Simulation summary

| crystal | space group | system | functional | result |
|---|---|---|---|---|
| tetragonal Pt6NiFe | P4/mmm, no. 123 | - | PBEsol+DMFT at 600 K with a fixed double counting | magnetic ions' share of the states at the poorer edge of the gap by DMFT, taken as 0 if there is no gap or a wide band sets it 0.00 % |
| bilayer Ruddlesden-Popper Mo2Sr3O7 | - | double counting: following, kelvin: 600 | r2SCAN+DMFT at 600 K | magnetic ions' share of the states at the poorer edge of the gap by DMFT, taken as 0 if there is no gap or a wide band sets it 0.00 % |
| orthorhombic Fe7MnB4 | Amm2, no. 38 | double counting: fixed, bands: r2scan, kelvin: 600 | r2SCAN+DMFT at 600 K with a fixed double counting | magnetic ions' share of the states at the poorer edge of the gap by DMFT, taken as 0 if there is no gap or a wide band sets it 0.00 % |
| rhombohedral Mn2TaC2 | R-3m, no. 166 | double counting: fixed, bands: r2scan, kelvin: 600 | r2SCAN+DMFT at 600 K with a fixed double counting | magnetic ions' share of the states at the poorer edge of the gap by DMFT, taken as 0 if there is no gap or a wide band sets it 0.00 % |
| Pd16S7 | I-43m | - | PBEsol+DMFT at 600 K with a fixed double counting | magnetic ions' share of the states at the poorer edge of the gap by DMFT, taken as 0 if there is no gap or a wide band sets it 0.00 % |
| Nb3Mn3ZnSi2 | P-62c | - | r2SCAN+DMFT at 600 K with a fixed double counting | magnetic ions' share of the states at the poorer edge of the gap by DMFT, taken as 0 if there is no gap or a wide band sets it 0.00 % |
| Ni | Fm-3m | u: 7.7, double counting: fixed, bands: pbesol, kelvin: 600 | PBEsol+DMFT at 600 K with U = 7.7 eV and a fixed double counting | magnetic ions' share of the states at the poorer edge of the gap by DMFT, taken as 0 if there is no gap or a wide band sets it 0.00 % |
| cubic SnCuCoMg | F-43m, no. 216 | double counting: fixed, bands: pbesol, kelvin: 600 | PBEsol+DMFT at 600 K with a fixed double counting | magnetic ions' share of the states at the poorer edge of the gap by DMFT, taken as 0 if there is no gap or a wide band sets it 0.00 % |
| Ti2Te3 | Pbcn | double counting: fixed, bands: pbesol, kelvin: 600 | PBEsol+DMFT at 600 K with a fixed double counting | magnetic ions' share of the states at the poorer edge of the gap by DMFT, taken as 0 if there is no gap or a wide band sets it 0.00 % |
| TaV3Ru4 | Im-3m | double counting: fixed, bands: r2scan, kelvin: 600 | r2SCAN+DMFT at 600 K with a fixed double counting | magnetic ions' share of the states at the poorer edge of the gap by DMFT, taken as 0 if there is no gap or a wide band sets it 0.00 % |
| monoclinic GaCoMn2Hf2 | C2/m, no. 12 | double counting: fixed, kelvin: 600 | r2SCAN+DMFT at 600 K with a fixed double counting | magnetic ions' share of the states at the poorer edge of the gap by DMFT, taken as 0 if there is no gap or a wide band sets it 0.00 % |
| MnCoCuGe2 | P3m1 | double counting: fixed, bands: pbesol, kelvin: 600 | PBEsol+DMFT at 600 K with a fixed double counting | magnetic ions' share of the states at the poorer edge of the gap by DMFT, taken as 0 if there is no gap or a wide band sets it 0.00 % |
| tetragonal AlFe4VTa2 | P4/mmm, no. 123 | double counting: fixed, bands: r2scan, kelvin: 600 | r2SCAN+DMFT at 600 K with a fixed double counting | magnetic ions' share of the states at the poorer edge of the gap by DMFT, taken as 0 if there is no gap or a wide band sets it 0.00 % |
| hexagonal Ir3NiCoLa | P-6m2, no. 187 | double counting: fixed, bands: pbesol, kelvin: 600 | PBEsol+DMFT at 600 K with a fixed double counting | magnetic ions' share of the states at the poorer edge of the gap by DMFT, taken as 0 if there is no gap or a wide band sets it 0.00 % |
| cubic NiCo7Si16 | Fm-3m, no. 225 | - | r2SCAN+DMFT at 600 K with a fixed double counting | magnetic ions' share of the states at the poorer edge of the gap by DMFT, taken as 0 if there is no gap or a wide band sets it 0.00 % |
| Ti2MnIr | Fm-3m | double counting: fixed, bands: r2scan, kelvin: 600 | r2SCAN+DMFT at 600 K with a fixed double counting | magnetic ions' share of the states at the poorer edge of the gap by DMFT, taken as 0 if there is no gap or a wide band sets it 0.00 % |
| monoclinic Ru3Sr2O8 | C2/m, no. 12 | double counting: fixed, kelvin: 600 | r2SCAN+DMFT at 600 K with a fixed double counting | magnetic ions' share of the states at the poorer edge of the gap by DMFT, taken as 0 if there is no gap or a wide band sets it 0.00 % |
| triclinic V6Cu2O15 | P-1, no. 2 | - | r2SCAN+DMFT at 600 K | magnetic ions' share of the states at the poorer edge of the gap by DMFT, taken as 0 if there is no gap or a wide band sets it 0.00 % |
| cubic MnW | Pm-3m, no. 221 | double counting: fixed, bands: pbesol, kelvin: 600 | PBEsol+DMFT at 600 K with a fixed double counting | magnetic ions' share of the states at the poorer edge of the gap by DMFT, taken as 0 if there is no gap or a wide band sets it 0.00 % |
| Ta4Nb2Fe7H3 | R32 | double counting: fixed, bands: r2scan, kelvin: 600 | r2SCAN+DMFT at 600 K with a fixed double counting | magnetic ions' share of the states at the poorer edge of the gap by DMFT, taken as 0 if there is no gap or a wide band sets it 0.00 % |
| orthorhombic RuFeSi | Pnma, no. 62 | double counting: fixed, bands: pbesol, kelvin: 600 | PBEsol+DMFT at 600 K with a fixed double counting | magnetic ions' share of the states at the poorer edge of the gap by DMFT, taken as 0 if there is no gap or a wide band sets it 0.00 % |
| Fe | Fm-3m | double counting: fixed, bands: r2scan, kelvin: 600 | r2SCAN+DMFT at 600 K with a fixed double counting | magnetic ions' share of the states at the poorer edge of the gap by DMFT, taken as 0 if there is no gap or a wide band sets it 0.00 %; mean lasting moment of the Fe atoms by DMFT 1.48 μB |
| CrTh2N3 | Immm | j: 0.4, double counting: following, bands: pbesol, kelvin: 600 | PBEsol+DMFT at 600 K with J = 0.4 eV | magnetic ions' share of the states at the poorer edge of the gap by DMFT, taken as 0 if there is no gap or a wide band sets it 0.00 % |
| hexagonal RhFe3 | P-6m2, no. 187 | - | PBEsol+DMFT at 600 K with a fixed double counting | magnetic ions' share of the states at the poorer edge of the gap by DMFT, taken as 0 if there is no gap or a wide band sets it 0.00 % |
| tetragonal AlBe9Fe9Si8 | I4mm, no. 107 | double counting: fixed, bands: r2scan, kelvin: 600 | r2SCAN+DMFT at 600 K with a fixed double counting | magnetic ions' share of the states at the poorer edge of the gap by DMFT, taken as 0 if there is no gap or a wide band sets it 0.00 % |
| rhombohedral Ru7CrSi8 | R3, no. 146 | double counting: fixed, bands: pbesol, kelvin: 600 | PBEsol+DMFT at 600 K with a fixed double counting | magnetic ions' share of the states at the poorer edge of the gap by DMFT, taken as 0 if there is no gap or a wide band sets it 0.00 % |
| monoclinic NiMgSi2O6 | P21/c, no. 14 | double counting: following, bands: pbesol, kelvin: 600 | PBEsol+DMFT at 600 K | magnetic ions' share of the states at the poorer edge of the gap by DMFT, taken as 0 if there is no gap or a wide band sets it 0.00 % |
| Mn23B6 | Fm-3m | double counting: fixed, bands: r2scan, kelvin: 600 | r2SCAN+DMFT at 600 K with a fixed double counting | magnetic ions' share of the states at the poorer edge of the gap by DMFT, taken as 0 if there is no gap or a wide band sets it 0.00 % |
| tetragonal NbMgCs2Te4 | I-42m, no. 121 | double counting: fixed, bands: pbesol, kelvin: 600 | PBEsol+DMFT at 600 K with a fixed double counting | magnetic ions' share of the states at the poorer edge of the gap by DMFT, taken as 0 if there is no gap or a wide band sets it 0.00 % |
| tetragonal Pd13Co2Ti2Hf3 | P4/mmm, no. 123 | - | PBEsol+DMFT at 600 K with a fixed double counting | magnetic ions' share of the states at the poorer edge of the gap by DMFT, taken as 0 if there is no gap or a wide band sets it 0.00 % |
| trigonal Mn2V | P-3m1, no. 164 | double counting: fixed, bands: pbesol, kelvin: 600 | PBEsol+DMFT at 600 K with a fixed double counting | magnetic ions' share of the states at the poorer edge of the gap by DMFT, taken as 0 if there is no gap or a wide band sets it 0.00 %; mean lasting moment of the Mn atoms by DMFT 1.70 μB |
| tetragonal AlMn8Ti7H2 | P4/mmm, no. 123 | double counting: fixed, bands: r2scan, kelvin: 600 | r2SCAN+DMFT at 600 K with a fixed double counting | magnetic ions' share of the states at the poorer edge of the gap by DMFT, taken as 0 if there is no gap or a wide band sets it 0.00 % |